We ran r²SCAN on molybdenum gallium germanide (MoGaGe) [I4mm] and found that its conventional cell volume is 90.78 Å³ and its number of atoms in the cell is 6.
When magnesium zirconium nitride (MgZrN2) [R-3m] is calculated with optB88-vdW, the conventional cell volume (hexagonal axes) is 140.2 Å³ and the number of atoms in the cell is 12.
When the Hf-Co-Be compound HfCoBe [Pnma] is calculated with r²SCAN, the conventional cell volume (Z = 4) is 155.8 Å³.
When manganese tin fluoride (MnSnF4) [I41md] is calculated with r²SCAN+U, the conventional cell volume (Z = 4) is 380.9 Å³.
We ran HSEsol on lead(II) bromide [Fm-3m] and found that its conventional cell volume (Z = 4) is 384.7 Å³.
When Mg2Sr2SeS3 [Pmm2] is calculated with PET-OMat-S (machine-learned potential), the conventional cell volume is 195.6 Å³ and the number of formula units Z is 1.
We ran PET-OMAD-S (machine-learned potential) on yttrium aluminum nitride (YAl3N4) [Cm] and found that its conventional cell volume is 195.0 Å³ and its number of formula units Z is 2.
When C10H8N2 [P21/c] is calculated with r²SCAN+D3(BJ), the conventional cell volume is 406.1 Å³ and the number of atoms in the cell is 40.